DFT results

When interstitial hydrogen in CuBO2 (I-42d, No. 122) is calculated with DD-RSH-CAM, the (+/0) thermodynamic transition level above the valence band edge is 3.24 eV, the (+/0) thermodynamic transition level below the conduction band edge is 1.52 eV, the (0/−) thermodynamic transition level above the valence band edge is 3.29 eV and the (0/−) thermodynamic transition level below the conduction band edge is 1.48 eV.